Calculated properties

| Compound | Space group | Method | Zn 3d projected DOS at the Fermi level (states/eV per Zn atom) | Au 5d projected DOS at the Fermi level (states/eV per Au atom) | Te 5s projected DOS at the Fermi level (states/eV per Te atom) | Te 5p projected DOS at the Fermi level (states/eV per Te atom) |
|---|---|---|---|---|---|---|
| ZnAuTe2 | I-42d | r2SCAN+rVV10 | 0.023 | 0.50 | 0.010 | 0.96 |